Calculated properties

Formula & Space group & Method & Result \\
\hline
Ag1 F6 Ir1 Mg1 & No. 163 & r2SCAN & specific isochoric heat capacity c$_{v}$ at T = 298 K 0.428 J/(g K) \\
B4 Mn1 Nb5 Ru10 & No. 83 & r2SCAN & second-order elastic constant C$_{16}$ -5.8 GPa \\
Pd5 Sb1 & No. 12 & r2SCAN & resistivity × MFP, worst axis 14.5 ×10⁻¹⁶ Ω m² \\
Ge2 Mn2 Np1 & No. 139 & r2SCAN & principal EFG component V$_{zz}$ at the Mn site -1.53 ×10²¹ V/m²; Mn quadrupolar asymmetry parameter η$_{Q}$ 0.36; magnitude of C$_{Q}$(Mn) 12.2 MHz; highest zero-field quadrupole resonance frequency of the Mn nuclei 3.59 MHz; principal EFG component V$_{zz}$ at the Ge site 7.89 ×10²¹ V/m²; Ge quadrupolar asymmetry parameter η$_{Q}$ 0.11 \\
Nb4B3C2 & Cmcm & r2SCAN & second-order elastic constant C$_{11}$ 529 GPa; second-order elastic constant C$_{12}$ 162 GPa; second-order elastic constant C$_{13}$ 183 GPa; second-order elastic constant C$_{22}$ 581 GPa; second-order elastic constant C$_{23}$ 138 GPa; second-order elastic constant C$_{33}$ 577 GPa \\
Ca3 P2 Zn4 & No. 189 & r2SCAN & principal EFG component V$_{zz}$ at the Ca site 0.99 ×10²¹ V/m²; Ca quadrupolar asymmetry parameter η$_{Q}$ 0.10; magnitude of C$_{Q}$(Ca) 0.978 MHz; highest zero-field quadrupole resonance frequency of the Ca nuclei 0.209 MHz; principal EFG component V$_{zz}$ at the P site -5.62 ×10²¹ V/m²; P quadrupolar asymmetry parameter η$_{Q}$ 0.00 \\
Cu1 In4 Ni1 & No. 123 & r2SCAN & cell volume per atom 20.1 Å³ per atom \\
Co1 Fe1 Ni3 & No. 160 & r2SCAN & net spin moment 1.35 Bohr magnetons per atom \\